First-principles data

We ran BLYP on Mg incorporated on the Au sublattice (site 1 of 2) in KAuCl4 in P2_1/c (sublattice concentration 1/4) and found that its total magnetic moment per cell is 1 μB and its maximum spin magnetic moment on a single atom is 0.443 μB.

We ran DFT-PBEsol on Cu substituting for Mg in Mg2V2O7 in C2/c (1 in 8) and found that its total magnetic moment per cell is 1 μB and its maximum spin magnetic moment on a single atom is 0.593 μB.